First-principles data

compound & symmetry & theory & energy relative to the R-3m structure [meV/atom] \\
\hline
Bi2Te3 & No. 160 & PET-MAD-S 1.6+D3(BJ) (machine-learned potential) & 2.28 \\